At the MS-PBEl level, ZrPd (space group P4/nmm) shows a unit-cell volume of 74.55 Å³ and a number of formula units Z of 2.
According to DFT-r2SCAN, ZrAg20Au15 (space group Pmm2) has a volume of the conventional unit cell of 630.0 Å³, a number of atoms in the cell of 36 and a volume per atom of 17.50 Å³.
According to r2SCAN+rVV10, hexagonal sodium antimonide has a unit cell volume of 230.0 Å³ and a number of atoms in the cell of 8.
According to rev-vdW-DF2, ZnO (zinc(II) oxide) (space group P4₂/mnm) has a cell volume of 101.5 Å³ and a number of atoms in the cell of 8.
According to SevenNet-0 (machine-learned potential), InGa₂AlO₆ (space group R3) has a unit cell volume (hexagonal axes, 30 atoms) of 314.8 Å³.
According to DFT-r2SCAN, SrSn₃S₄ (space group R-3m) has a unit-cell volume (hexagonal axes) of 613.9 Å³, a number of formula units Z of 3 and a volume per atom of 25.58 Å³.
According to PET-OMAD-S+D3(BJ) (machine-learned potential), Cd₃ZnS₃Se (space group P3m1) has a unit-cell volume of 187.2 Å³ and a number of formula units Z of 1.
At the SevenNet-l3i5 (machine-learned potential) level, La₂AgZn₃ (space group Cm) shows a volume of the conventional unit cell (12 atoms) of 281.0 Å³.
According to Stillinger-Weber (force field), ZnCd₃SeS₂Te (space group Cm) has a cell volume V of 420.2 Å³ and a number of atoms in the cell of 16.
At the EAM (force field) level, Au (space group Fm-3m) shows a unit cell volume of 67.43 Å³ and a number of atoms in the cell of 4.
At the PET-MAD-S 1.6 (machine-learned potential) level, SbO₂ (antimony(III,V) oxide) (space group Fm-3m) shows a cell volume of 146.9 Å³, a number of atoms in the cell of 12 and a volume per atom of 12.24 Å³.
At the vdW-DF2 level, Ba₂ZnV₂O₈ (space group P2₁/c) shows a unit cell volume of 850.2 Å³ and a number of atoms in the cell of 52.
According to DFT-PBEsol, ordered HgSe₀.₈Te₀.₂ (space group R3m) has a cell volume V (hexagonal axes) of 898.2 Å³ and a number of atoms in the cell of 30.
According to r2SCAN+rVV10+SOC, HgPb₂Cl₄ (space group C2/m) has a unit cell volume (14 atoms) of 466.4 Å³.
At the DFT-PBE level, Ag₅CuSn₂ (space group Pmm2) shows a volume of the unit cell (8 atoms) of 149.4 Å³.
According to DFT-r2SCAN, Th₂Pd₂In (space group P4/mbm) has a cell volume V (Z = 2) of 240.5 Å³ and a volume per atom of 24.05 Å³.
At the DFT-PBEsol level, Hf₃BN (space group P2₁/m) shows a cell volume of 141.6 Å³, a number of formula units Z of 2 and a volume per atom of 14.16 Å³.
At the DFT-PBEsol level, Hg4SSe3 (space group R3m) shows a volume of the unit cell (hexagonal axes) of 670.8 Å³, a number of formula units Z of 3 and a volume per atom of 27.95 Å³.
At the DFT-PBE level, InAu2Sb3 (space group P3m1) (remark: doubtful) shows a unit-cell volume (6 atoms) of 191.1 Å³.
At the r2SCAN+U level, CoMnF5 (space group C2/c) shows a unit cell volume of 356.7 Å³ and a number of formula units Z of 4.
At the DFT-r2SCAN level, LiFeF₆ (space group R-3) shows a unit-cell volume (hexagonal axes, 24 atoms) of 296.8 Å³.
According to DFT (LDA), ZrTiCl₈ (space group P2) has a unit cell volume of 235.7 Å³ and a number of formula units Z of 1.
At the PET-OMAD-S (machine-learned potential) level, Lu₃Al (space group Pm-3m) shows a conventional cell volume of 95.79 Å³ and a number of atoms in the cell of 4.
According to optB88-vdW, In₄P₃As (space group Amm2) has a unit cell volume of 442.8 Å³ and a number of formula units Z of 2.
According to MACE-MPA-0 (machine-learned potential), InGaAs₂ (space group Cm) has a conventional cell volume of 643.8 Å³, a number of formula units Z of 6 and a volume per atom of 26.82 Å³.
According to HISS, Ru₂CoAl₃ (space group P4/mmm) has a cell volume V of 74.33 Å³, a number of formula units Z of 1 and a volume per atom of 12.39 Å³.
According to MACE-MPA-0 (machine-learned potential), cubic perovskite caesium calcium bromide has a conventional cell volume (5 atoms) of 192.3 Å³.
At the SCAN+rVV10 level, Sc2InAlN4 (space group P3m1) shows a volume of the unit cell of 108.8 Å³ and a number of formula units Z of 1.
At the mBEEF level, K₂CdO₂ (space group I4/mmm) shows a cell volume V of 222.3 Å³ and a number of atoms in the cell of 10.
At the DFT-r2SCAN level, AlGa₃P₄ (space group P-43m) shows a volume of the conventional unit cell of 162.7 Å³, a number of formula units Z of 1 and a volume per atom of 20.34 Å³.
At the SOGGA level, C40 vanadium disilicide shows a unit cell volume (9 atoms) of 111.1 Å³ and a volume per atom of 12.34 Å³.
At the DFT-r2SCAN level, Cs₂CoSe₂ (space group Ibam) shows a conventional cell volume of 708.4 Å³ and a number of formula units Z of 4.